DFT results

A gallium vacancy (V_Ga) in strontium gallate [P2₁/c, no. 14] (reduced coordinates (0.3, 0.59, 0.89), position 4e) was studied in r²SCAN with HSE06 band edges, where its ε(+3/+2) − E_v equals 1.44 eV, its E_c − ε(+3/+2) equals 3.49 eV, its ε(+2/+1) − E_v equals 1.54 eV, its E_c − ε(+2/+1) equals 3.39 eV, its ε(+1/0) − E_v equals 1.93 eV and its E_c − ε(+1/0) equals 3.00 eV.
Interstitial O in Ca2Hf7O16 [R-3] was studied in r²SCAN with HSE06 band edges, where its ε(+2/+1) − E_v equals 0.29 eV, its E_c − ε(+2/+1) equals 5.69 eV, its ε(+1/0) − E_v equals 0.83 eV, its E_c − ε(+1/0) equals 5.15 eV, its ε(0/-2) − E_v equals 1.68 eV and its E_c − ε(0/-2) equals 4.30 eV.
Mg on Ge's site in MgGeN2 [Cm] (site 2a at 0.75 0 0.27) was studied in r²SCAN with HSE06 band edges (remark: further charges may be stable), where its ε(-1/-2) − E_v equals 1.08 eV and its E_c − ε(-1/-2) equals 1.68 eV.
Within r²SCAN with HSE06 band edges, a nitrogen vacancy (V_N) in Tb₃ONSe₂ [C2/m, no. 12] (remark: further charges may be stable; 4f levels left out) is found to have an ε(+3/+2) − E_v of 1.02 eV, an E_c − ε(+3/+2) of 1.92 eV, an ε(+2/+1) − E_v of 1.76 eV and an E_c − ε(+2/+1) of 1.17 eV.
Within PBE0, a pair made of fluorine replacing oxygen and magnesium replacing hafnium (F_O–Mg_Hf) in ordered Hf₀.₅Zr₀.₅O₂ [Pc, no. 7] (ordered alloy phase) (remark: the host may rearrange around F_O–Mg_Hf(+1)) is found to have an ε(+1/-1) − E_v of 1.64 eV.
Within r²SCAN with HSE06 band edges, aluminum replacing silicon (Al_Si) in YBaKSi₂O₇ [P2₁/c, no. 14] (reduced coordinates (0.33, 0.73, 0.38), position 4e) is found to have an ε(+1/0) − E_v of 0.25 eV, an E_c − ε(+1/0) of 6.24 eV, an ε(0/-1) − E_v of 1.15 eV and an E_c − ε(0/-1) of 5.34 eV.
Sb on Te's site in ScAlTeO6 [P-31c] was studied in r²SCAN with HSE06 band edges (remark: further charges may be stable), where its ε(0/-1) − E_v equals 1.33 eV and its E_c − ε(0/-1) equals 3.96 eV.
Antimony replacing tellurium (Sb_Te) in wurtzite cadmium telluride [P6₃mc, no. 186] was studied in r²SCAN+rVV10 with HSE06 band edges (remark: further charges may be stable), where its ε(0/-1) − E_v equals 0.48 eV and its E_c − ε(0/-1) equals 1.14 eV. When CdTe (F-43m) is measured, the defect level above the valence band is 280 meV (for Sb, acceptor ionization energy, Te site) and the defect level above the valence band is 0.262 eV (for Sb, acceptor, probably Te site, conductivity vs temperature).
Within HSE06, tin replacing bismuth (Sn_Bi) in monoclinic Bi₂Te₄O₁₁ (reduced coordinates (0.14, 0.12, 0.08), position 4e) is found to have an ε(+1/-1) − E_v of 2.23 eV and an E_c − ε(+1/-1) of 1.84 eV.
Within HSE06, interstitial hydrogen (Hᵢ) in ordered Hg₀.₅Cd₀.₂₅Zn₀.₂₅S [I4̄2m, no. 121] is found to have an ε(+1/0) − E_v of 1.37 eV and an E_c − ε(+1/0) of 0.00 eV.
Oxygen replacing antimony (O_Sb) in Pt₄ZrHf₂Sb₄ [I4̄2m, no. 121] (Wyck. 4c, x/a = 0, y/b = 0.5, z/c = 0) was studied in r²SCAN with HSE06 band edges (remark: further charges may be stable), where its ε(0/-1) − E_v equals 0.68 eV, its E_c − ε(0/-1) equals 0.79 eV, its ε(-1/-2) − E_v equals 1.11 eV and its E_c − ε(-1/-2) equals 0.35 eV.
Within HSE06, sulfur replacing oxygen (S_O) in bismuth selenite [P2₁/c, no. 14] (reduced coordinates (0.06, 0.05, 0.43), position 4e) is found to have an ε(+4/0) − E_v of 1.55 eV and an E_c − ε(+4/0) of 3.23 eV.
Within r²SCAN, Eu on Ti's site in amorphous TiO2 (mean over sites) (remark: the same calculation in HSE06 failed its lab check; a learned potential made the glass) is found to have an ε(0/-1) − E_v of 0.42 eV and an ε(-1/-2) − E_v of 2.38 eV.
A pair made of aluminum replacing magnesium and boron replacing magnesium (Al_Mg–B_Mg) in B1 magnesium oxide was studied in PBE0 (remark: Al_Mg–B_Mg(-1) has rearranged away from the named sites; Al_Mg–B_Mg can rearrange into a lower defect), where its ε(+1/-1) − E_v equals 6.14 eV.
Nickel replacing tellurium (Ni_Te) in CaTe₂O₅ [P2₁/c, no. 14] (reduced coordinates (0.35, 0.14, 0.49), position 4e) was studied in HSE06, where its ε(-2/-4) − E_v equals 4.23 eV and its E_c − ε(-2/-4) equals 0.48 eV.
Within HSE06, an indium vacancy (V_In) in c-indium oxide (remark: v_In(+2) can rearrange into a lower defect; the host may rearrange around v_In(+2); the host may rearrange around v_In(+1)) is found to have an ε(+2/+1) − E_v of 0.56 eV and an E_c − ε(+2/+1) of 2.04 eV.
Within DD-RSH-CAM, interstitial copper (Cuᵢ) in zirconia [P4₂/nmc, no. 137] (remark: further charges may be stable) is found to have an ε(+2/+1) − E_v of 3.61 eV, an E_c − ε(+2/+1) of 3.05 eV, an ε(+1/-1) − E_v of 5.81 eV and an E_c − ε(+1/-1) of 0.85 eV.
Within PBE0, a pair made of aluminum replacing silicon and carbon replacing nitrogen (Al_Si–C_N) in beta-silicon nitride is found to have an ε(+1/0) − E_v of 0.60 eV, an ε(0/-1) − E_v of 2.32 eV and an ε(-1/-2) − E_v of 3.37 eV.
Within r²SCAN with HSE06 band edges, interstitial Ni in 4H-SiC [P63mc] (remark: further charges may be stable) is found to have an ε(+2/+1) − E_v of 0.30 eV, an E_c − ε(+2/+1) of 2.84 eV, an ε(+1/0) − E_v of 0.70 eV and an E_c − ε(+1/0) of 2.44 eV.
Within DD-RSH-CAM, interstitial hydrogen (Hᵢ) in bismuth arsenate [P2₁/c, no. 14] is found to have an ε(+1/-1) − E_v of 4.51 eV and an E_c − ε(+1/-1) of 1.30 eV.
Within HSE06, Al on Ga's site next to Zn on Ga's site in InGaZnO4 [P2/m] (an ordered alloy) is found to have an ε(0/-1) − E_v of 0.69 eV and an E_c − ε(0/-1) of 2.29 eV.
Within HSE06, a pair made of nitrogen replacing oxygen and zirconium replacing lanthanum (N_O–Zr_La) in hexagonal lanthanum oxide [P3̄m1, no. 164] is found to have an ε(+3/0) − E_v of 2.07 eV, an E_c − ε(+3/0) of 3.24 eV, an ε(0/-2) − E_v of 4.91 eV and an E_c − ε(0/-2) of 0.39 eV.
Within r²SCAN with HSE06 band edges, fluorine replacing selenium (F_Se) in Hf₂Y₂O₅Se₂ [I4/mmm, no. 139] is found to have an ε(+1/0) − E_v of 3.06 eV and an E_c − ε(+1/0) of 0.04 eV.
An oxygen vacancy (V_O) in cubic scandium oxide was studied in HSE06, where its ε(+2/+1) − E_v equals 3.40 eV, its E_c − ε(+2/+1) equals 2.31 eV, its ε(+1/0) − E_v equals 4.20 eV, its E_c − ε(+1/0) equals 1.51 eV, its ε(0/-1) − E_v equals 5.46 eV and its E_c − ε(0/-1) equals 0.26 eV.
Antimony replacing selenium (Sb_Se) in InSe₃ [P1, no. 1] (on the 1a site, fractional coordinates 0.98, 0.73, 0.35) was studied in DD-RSH-CAM, where its ε(+1/-1) − E_v equals 0.76 eV and its E_c − ε(+1/-1) equals 0.83 eV.
Within r²SCAN with HSE06 band edges, aluminum replacing beryllium (Al_Be) in ordered BeSn₀.₅Ge₀.₅P₂ [I4̄, no. 82] (Wyck. 2c, x/a = 0, y/b = 0.5, z/c = 0.25) (remark: further charges may be stable) is found to have an ε(+1/0) − E_v of 1.59 eV and an E_c − ε(+1/0) of 0.04 eV.
Within HSE06, the tellurium self-interstitial (Teᵢ) in TeSe₂ [R3̄m, no. 166] (remark: further charges may be stable) is found to have an ε(+4/+3) − E_v of 0.39 eV, an E_c − ε(+4/+3) of 0.02 eV, an ε(+3/+2) − E_v of 0.41 eV, an E_c − ε(+3/+2) of 0.00 eV, an ε(+2/+1) − E_v of 0.41 eV and an E_c − ε(+2/+1) of 0.00 eV.
A pair made of phosphorus on a lattice site and interstitial carbon (P_Si–Cᵢ) in diamond cubic silicon [Fd3̄m, no. 227] was studied in r²SCAN, where its ε(+1/0) − E_v equals 0.04 eV and its ε(0/-1) − E_v equals 0.46 eV.
Within DD-RSH-CAM, tantalum on the gallium site (Ta_Ga) in wolframite-type gallium tantalate [P2/c, no. 13] is found to have an ε(-1/-2) − E_v of 6.22 eV and an E_c − ε(-1/-2) of 0.14 eV.
Within PBE0, La on Ca's site in CaF2 [Fm-3m] (remark: the host may rearrange around La_Ca(-1)) is found to have an ε(0/-1) − E_v of 9.18 eV.
Nickel replacing indium (Ni_In) in zinc blende indium phosphide was studied in r²SCAN+rVV10 with HSE06 band edges, where its ε(0/-1) − E_v equals 0.55 eV and its E_c − ε(0/-1) equals 0.86 eV. In the lab, InP (F-43m) shows a defect level above the valence band of 0.48 eV (for Ni, first acceptor, isolated substitutional, DLTS).
Within r²SCAN with HSE06 band edges, copper replacing lithium (Cu_Li) in B1 lithium hydride is found to have an ε(+3/+2) − E_v of 0.04 eV, an E_c − ε(+3/+2) of 3.93 eV, an ε(+2/+1) − E_v of 0.84 eV, an E_c − ε(+2/+1) of 3.13 eV, an ε(+1/0) − E_v of 1.57 eV and an E_c − ε(+1/0) of 2.40 eV.